First-principles data

[PBEsol, with HSE06's band energies] orthorhombic BeSiN2 (Pna21): hole momentum relaxation time = 67 fs, magnitude of the Seebeck coefficient at a hole concentration of 10¹⁸ cm⁻³ in that model = 570 μV/K, m*_DOS,h (HSE06 bands) = 2.24 m0, product of the hole mobility and the 3/2 power of the relative DOS effective mass = 250 cm²/(V s)